DFT results

compound & symmetry & case & method & remark & result \\
\hline
B3 Co10 Mn1 & No. 225 & - & DFT (r2SCAN) & - & site-resolved magnetic moment (Mn) 3.41 μB; site-resolved magnetic moment (B) -0.12 μB \\
monolayer WS2 on As(0001) & - & - & r2SCAN+rVV10 & - & W$_{ad}$ (unrelaxed) 0.264 J/m²; equilibrium interlayer distance d$_{eq}$ 3.40 Å; work function Φ of the contact 4.53 eV; change in E$_{vac}$ after adding the 2D layer -0.0858 eV \\
Y2Pa2Se7 & Imm2 & - & hybrid DFT (HSE06) & - & theoretical minimum vertical gap between the valence and conduction bands 0.46 eV \\
Ag2 Ca5 Sr2 & No. 64 & - & DFT (r2SCAN) & - & magnetic moment 0.07 μ_B/atom \\
Hf2 Li2 Mg1 N4 & No. 6 & - & DFT (r2SCAN) & - & theoretical density 7.43 g/cm3; formation energy with respect to competing phases 105 meV/atom; E$_{coh}$ per atom 5.50 eV per atom \\
P1 Pd2 Sn1 Sr1 & No. 129 & Mössbauer signal from 119Sn nuclei & DFT (r2SCAN) & - & tin isomer shift referenced to SnO$_{2}$ or CaSnO$_{3}$ 1.86 mm/s; quadrupole splitting ΔE$_{Q}$ of Sn 1.14 mm/s; principal EFG component V$_{zz}$ at the Sn site -13.8 ×10²¹ V/m²; η$_{Q}$(Sn) 0.00 \\
KErS$_{2}$(10-14) on SrCaSn(001) & - & - & r2SCAN+rVV10 with HSE06 band edges & 4f levels left out & valence-band offset (KErS$_{2}$ minus SrCaSn) -2.64 eV; conduction-band offset (KErS$_{2}$ minus SrCaSn) -0.06 eV \\
Al4 Co10 Ni1 Pt1 & No. 44 & -3% uniaxial strain along [100] & DFT (r2SCAN) & doubtful: the cells may be in different spin or electronic states, so their differences needn't come from the stated change & electronic DOS in a window of about ±0.4 eV centered on the Fermi energy 0.899 states/eV per atom; degree of spin polarisation around E$_{F}$ -67.20 %; maximum local spin moment 1.640 μB \\
Ag2 Ba1 S7 U2 & No. 139 & - & hybrid DFT (HSE06) & - & theoretical band-gap energy 0.39 eV \\
Au2 Fe3 & No. 139 & - & DFT (r2SCAN) & - & real permittivity ε′ at 633 nm -9.2; imaginary part of the dielectric constant at a wavelength of 633 nm 15 \\
Bi1 Na1 O6 Sr3 & No. 167 & - & DFT (r2SCAN) & - & dE_g/dP 49.6 meV/GPa; theoretical ∂E$_{g}$/∂(ln V) -4.30 eV; theoretical dE_g^dir/d ln V -4.31 eV; K 86.7 GPa \\
Sr3Ga3N5 & P-1 & at 300 K & DFT (r2SCAN) & - & frequency below which phonons contribute 50% of κ$_{L}$ 45 cm-1; frequency below which phonons contribute 90% of κ$_{L}$ 146 cm-1 \\
C$_{14}$H$_{18}$Br$_{2}$At$_{2}$N$_{2}$ & No. 2 & at 3 GPa & DFT (r2SCAN) & - & theoretical E$_{g}$^dir 2.421 eV \\
Al4 Mn1 N5(120) slab & No. 82 & - & DFT (r2SCAN) & - & surface energy σ 2.11 J/m² \\
α-calcium fluoride & - & Ni replacing Ca, 1 in 8 & DFT (r2SCAN) & doubtful: the run may have ended in a false, metastable or unconverged electronic or spin state & substitution energy E$_{sub}$ 8.24 eV \\
BaReH9 & P63/mmc & holes & r2SCAN + spin-orbit coupling & - & Seebeck coefficient S at T = 600 K and doping concentration 1e+18 cm⁻³ 580 μV K⁻¹; Seebeck coefficient S at T = 600 K and doping concentration 1e+19 cm⁻³ 384 μV K⁻¹; Seebeck coefficient S at T = 600 K and doping concentration 1e+20 cm⁻³ 208 μV K⁻¹; Seebeck coefficient S at T = 600 K and doping concentration 1e+21 cm⁻³ 99 μV K⁻¹ \\
Mo8 Pd1 & No. 139 & on the lattice of Nb8Pd & DFT (r2SCAN) & - & lowest q = 0 optical phonon frequency ν$_{opt}$ (minus sign if imaginary) 41.99 cm-1 \\
Bi1 O6 Sr2 V1 & No. 36 & at 300 K & DFT (r2SCAN) & - & median heat-carrier speed in the least thermally conductive direction 1.4 km s⁻¹; median heat-carrier lifetime in the least thermally conductive direction 5.6 ps \\
Na2Li2CeO4 & C2/m & - & hybrid DFT (HSE06) & - & theoretical minimum vertical gap between the valence and conduction bands 4.37 eV; theoretical band gap with SOC 4.28 eV \\
Ca2 Cu1 Ir2 & No. 71 & - & DFT (r2SCAN) & - & plasma frequency 4.5 eV; rms Fermi velocity 0.68 ×10⁶ m/s; spin-summed Fermi-level DOS 0.34 per eV per atom; Eliashberg coupling constant λ 0.26; transport electron-phonon coupling constant 0.21; λ$_{tr}$-weighted median phonon energy 12 meV \\
BaCaMgAsP & Cmc21 & As vacancy, in the growth that favours it most & r2SCAN+rVV10 with HSE06 band edges & further charges may be stable & defect formation enthalpy with the Fermi energy at midgap 0.66 eV \\
Ba2Au4ZnGaIn2 & C222 & - & hybrid DFT (HSE06) & - & lowest q = 0 optical phonon frequency ν$_{opt}$ (minus sign if imaginary) 21.73 cm-1 \\
ScAlTeO6 & P-31c & Al on Te's site, in the growth that favours it most & r2SCAN with HSE06 band edges & further charges may be stable & formation energy in the 0 charge state with the Fermi level at the valence band maximum 5.09 eV; formation energy in the -1 charge state with the Fermi level at the valence band maximum 6.96 eV; formation energy in the -2 charge state with the Fermi level at the valence band maximum 8.57 eV; formation energy in the -3 charge state with the Fermi level at the valence band maximum 11.02 eV \\
Cu1 Mg1 Se3 Y1 & No. 11 & - & DFT (r2SCAN) & - & maximum polar LO phonon wavenumber 278 cm-1 \\
Ge1 La3 S2 & No. 164 & - & r2SCAN+rVV10 & - & principal EFG component V$_{zz}$ at the Ge site 2.96 ×10²¹ V/m²; η$_{Q}$(Ge) 0.00; magnitude of e²qQ/h at the Ge site 14.0 MHz; highest nuclear quadrupole resonance frequency of germanium 2.34 MHz; principal EFG component V$_{zz}$ at the S site -0.89 ×10²¹ V/m²; η$_{Q}$(S) 0.00 \\
schafarzikite-type zinc antimonite & - & N replacing O, site 8g at 0.18 0.68 0.25 & hybrid DFT (HSE06) & - & (3+/2+) CTL above the VBM 0.27 eV; (3+/2+) CTL below the CBM 3.36 eV; (0/1-) CTL above the VBM 1.14 eV; (0/1-) CTL below the CBM 2.49 eV \\
Ga3 Ge2 Ir1 Sc1 Y2 & No. 38 & - & DFT (r2SCAN) & - & L* value 76; colour parameter a* 2; CIELAB b* -2; chroma C* 3 \\
Ag1 Al2 Cu1 Te4 & No. 121 & Co replacing Cu, in the growth that favours it most & r2SCAN+rVV10 with HSE06 band edges & further charges may be stable & defect formation enthalpy with the Fermi energy at midgap 0.65 eV \\
Fe1 Mn1 Ni2 & No. 123 & - & DFT-PBEsol & - & average volume per atom 10.7 A^3/atom \\
Cu1 Hg1 In1 Te3 & No. 8 & - & DFT-PBEsol & - & average volume per atom 31.1 A^3/atom \\
As2 Li8 Se1 & No. 71 & - & DFT (r2SCAN) & - & principal EFG component V$_{zz}$ at the As site -3.31 ×10²¹ V/m²; η$_{Q}$(As) 0.56; magnitude of e²qQ/h at the As site 24.9 MHz; highest nuclear quadrupole resonance frequency of arsenic 13.1 MHz; principal EFG component V$_{zz}$ at the Se site 4.78 ×10²¹ V/m²; η$_{Q}$(Se) 0.85 \\
Ba3 Ga4 O9 & No. 2 & mobile holes (h⁺) & r2SCAN + spin-orbit coupling & The holes are so heavy that they may hop rather than move in bands, which the calculation assumes & Seebeck coefficient S at T = 600 K and doping concentration 1e+18 cm⁻³ 794 μV K⁻¹; Seebeck coefficient S at T = 600 K and doping concentration 1e+19 cm⁻³ 596 μV K⁻¹; Seebeck coefficient S at T = 600 K and doping concentration 1e+20 cm⁻³ 398 μV K⁻¹; Seebeck coefficient S at T = 600 K and doping concentration 1e+21 cm⁻³ 202 μV K⁻¹ \\